## CdHgSeTe (R3m)
DFT (PBE) results
conventional cell volume (hexagonal axes): 399.0 Å³
number of atoms in the cell: 12

## ThAl2CaO6 (Pmc21, No. 26)
DFT (r2SCAN) results
unit-cell volume: 211.0 Å³
number of atoms in the cell: 20

## ZnN (F-43m, No. 216)
DFT (r2SCAN) results
unit cell volume: 93.20 Å³
number of formula units Z: 4

## AlIn8Ca2 (P4/mmm, No. 123)
DFT (r2SCAN) results
unit cell volume (11 atoms): 282.9 Å³